DFT results

Q: What does r²SCAN give for TiAl₂ [P6/mmm, No. 191]?
A: The lowest optical phonon at the zone centre (negative if imaginary) is 107.7 cm⁻¹.

Q: What does r²SCAN give for LuZrBi [P4/nmm, No. 129]?
A: The lowest optical phonon at the zone centre (negative if imaginary) is 55.18 cm⁻¹.

Task: estimate the r²SCAN result for Pt₂Pd₃ [I4/mmm, No. 139] (biaxial ε_∥ = +0.5%, (110) plane).
Answer: lowest optical phonon at the zone centre (negative if imaginary) 61.14 cm⁻¹

Q: What does MACE-MPA-0 (machine-learned potential) give for Ba₂AuInO₄ [P4/mmm, No. 123]?
A: The lowest optical phonon at the zone centre (negative if imaginary) is 47.79 cm⁻¹.

Task: estimate the HSE06 result for HfSe₂ [Pnma, No. 62].
Answer: lowest optical phonon at the zone centre (negative if imaginary) 27.07 cm⁻¹

Q: What does r²SCAN give for Ba2CdH6 [Fm-3m]?
A: The lowest optical phonon at the zone centre (negative if imaginary) is 92.23 cm⁻¹, the mean electronic relative permittivity is 5.014, the long-wavelength refractive index (mean over directions) is 2.239 and the birefringence (extraordinary less ordinary index) is 0.000.

Q: What does MACE-MPA-0 (machine-learned potential) give for Ta₂TiSi₃C₆ [P3m1, No. 156]?
A: The lowest optical phonon at the zone centre (negative if imaginary) is 47.15 cm⁻¹.

Q: What does rev-vdW-DF2 give for B2 RhAl (biaxial ε_∥ = -1%, (110) plane)?
A: The lowest optical phonon at the zone centre (negative if imaginary) is 268.4 cm⁻¹.

Task: estimate the PET-OMat-S (machine-learned potential) result for Ga₂AlP₂As [I4̄m2, No. 119].
Answer: lowest optical phonon at the zone centre (negative if imaginary) 81.75 cm⁻¹, mean lattice thermal conductivity at 300 K 25.20 W/(m K), lattice thermal conductivity across the c axis at 300 K 28.16 W/(m K) and mean lattice thermal conductivity at 300 K with a single isotope of each element 25.58 W/(m K)

Q: What does PBEsol give for Ca₂Pd₃Ga [R3̄m, No. 166]?
A: The lowest optical phonon at the zone centre (negative if imaginary) is 87.14 cm⁻¹.

Q: What does PBEsol give for HfTi2O [Cmmm]?
A: The lowest optical phonon at the zone centre (negative if imaginary) is 155.9 cm⁻¹, the electron-phonon coupling constant λ is 0.268 and the electrons' mean free path at 300 K is 7.271 nm.

Q: What does PBEsol give for TaIrPdNi [I4̄m2, No. 119]?
A: The lowest optical phonon at the zone centre (negative if imaginary) is 126.9 cm⁻¹.

Q: What does PBEsol give for B₂PSb [C2/m, No. 12]?
A: The lowest optical phonon at the zone centre (negative if imaginary) is -105.8 cm⁻¹.

Task: estimate the PBEsol result for Ca₂OPo [P4/nmm, No. 129].
Answer: lowest optical phonon at the zone centre (negative if imaginary) 45.61 cm⁻¹, mean electronic relative permittivity 6.629, long-wavelength refractive index (mean over directions) 2.575 and birefringence (extraordinary less ordinary index) -0.194

Q: What does MACE-MPA-0 (machine-learned potential) give for L1₂-ordered Pd₃Ag (biaxial ε_∥ = -0.75%, (001) plane)?
A: The lowest optical phonon at the zone centre (negative if imaginary) is 121.0 cm⁻¹.

Q: What does PBEsol give for ScTiCo4 [F-43m]?
A: The lowest optical phonon at the zone centre (negative if imaginary) is 107.1 cm⁻¹, the electron-phonon coupling constant λ is 0.352 and the electrons' mean free path at 300 K is 2.748 nm.

Q: What does PBEsol give for calcite-type GaBO₃ (+1.6% strain applied along the [0001] axis)?
A: The lowest optical phonon at the zone centre (negative if imaginary) is 211.3 cm⁻¹, the mean lattice thermal conductivity at 300 K is 15.04 W/(m K), the lattice thermal conductivity across the c axis at 300 K is 14.84 W/(m K), the lattice thermal conductivity along the c axis at 300 K is 15.44 W/(m K) and the mean lattice thermal conductivity at 300 K with a single isotope of each element is 15.28 W/(m K).

Task: estimate the HISS result for TiZr₂Zn₃ [P4/mmm, No. 123].
Answer: lowest optical phonon at the zone centre (negative if imaginary) 107.0 cm⁻¹

Q: What does PET-MAD-S 1.6 (machine-learned potential) give for PbCd₄SeTe₄ [I4/mmm, No. 139] (in the unit cell of PbSn₄SeTe₄)?
A: The lowest optical phonon at the zone centre (negative if imaginary) is -42.63 cm⁻¹.

Q: What does PBEsol give for Ba₃SnS₄ [Pmm2, No. 25] (at p = 8 GPa)?
A: The lowest optical phonon at the zone centre (negative if imaginary) is 22.66 cm⁻¹, the mean electronic relative permittivity is 8.382 and the long-wavelength refractive index (mean over directions) is 2.895.

Q: What does PBEsol give for YAl₂InO₆ [R3̄, No. 148]?
A: The lowest optical phonon at the zone centre (negative if imaginary) is 95.82 cm⁻¹, the mean electronic relative permittivity is 3.684, the long-wavelength refractive index (mean over directions) is 1.919 and the birefringence (extraordinary less ordinary index) is 0.008.

Q: What does PET-OMAD-S (machine-learned potential) give for B₂AsSb [R3m, No. 160] (in the unit cell of B₂PSb)?
A: The lowest optical phonon at the zone centre (negative if imaginary) is 71.05 cm⁻¹.

Task: estimate the LDA result for wurtzite GaAs [P63mc] (-3% biaxial strain in the (11-20) plane).
Answer: lowest optical phonon at the zone centre (negative if imaginary) 45.38 cm⁻¹

Q: What does MACE-MPA-0 (machine-learned potential) give for NaAgTlPO₄ [I4̄, No. 82]?
A: The lowest optical phonon at the zone centre (negative if imaginary) is 37.18 cm⁻¹.